Simulation summary

Compound & Space group & System & Functional & Remark & Result \\
\hline
Bi2CdZrO6 & R3 & - & DFT-r2SCAN & - & V$_{zz}$(Cd) 7.96 ×10²¹ V/m²; quadrupole asymmetry parameter for cadmium 0.00; V$_{zz}$(Zr) 7.34 ×10²¹ V/m²; quadrupole asymmetry parameter for zirconium 0.00; Zr NQCC (absolute value) 31.2 MHz; highest pure quadrupole resonance frequency of zirconium 9.37 MHz \\
BaAu$_{2}$(SO$_{4}$)$_{4}$ & C2/m & mobile holes (h⁺) & r2SCAN with spin–orbit coupling & The holes are so heavy that they may hop rather than move in bands, which the calculation assumes & thermopower S with 1e+18 carriers/cm³ at 300 K 772 μV K⁻¹; thermopower S with 1e+19 carriers/cm³ at 300 K 573 μV K⁻¹; thermopower S with 1e+20 carriers/cm³ at 300 K 375 μV K⁻¹; thermopower S with 1e+21 carriers/cm³ at 300 K 171 μV K⁻¹ \\
orthorhombic Pr$_{2}$NiO$_{4}$ & Cmce & - & r2SCAN+U & has imaginary modes & maximum imaginary frequency in the phonon spectrum (given as negative) -40 cm⁻¹; max. phonon frequency 709 cm⁻¹ \\
LaMgPd4Sb2 & R-3m & - & DFT-r2SCAN & - & ħω_p 4.05 eV; RMS Fermi velocity 5.84 ×10⁵ m/s; interconnect figure of merit ρλ 18.7 ×10⁻¹⁶ Ω m²; minimum unscreened plasma frequency 1.99 eV; largest principal plasma frequency 4.76 eV; electrical resistivity times electron mean free path (ρ·λ) for transport along the best axis 14.1 ×10⁻¹⁶ Ω m² \\
MgHfV$_{2}$O$_{6}$ & P1 & - & r2SCAN+U & - & effective electron mass along a direction 16° from [010] 14 mₑ; effective mass of electrons at an angle of 6° to the normal of the ab plane 18 mₑ \\
Ca$_{3}$PdSb$_{2}$ & Pnma & - & r2SCAN+rVV10 & - & VB1–VB2 splitting 0.00 eV \\
Zr3NiAl3Ge2 & P-62m & - & DFT-r2SCAN & - & Re(ε) at 633 nm 3.5; dielectric loss factor ε″ at 633 nm wavelength 22 \\
TlSbSe$_{2}$ & P2$_{1}$/m & - & r2SCAN+rVV10 shifted to the HSE06 gap & - & theoretical offset of the absorption onset above the band gap 0.08 eV; direct absorption onset at α = 10 μm⁻¹ 1.68 eV; α$_{dir}$(589 nm) 24 per μm; theoretical maximum power conversion efficiency of a 0.5 μm thick solar cell from direct absorption 28.1 % \\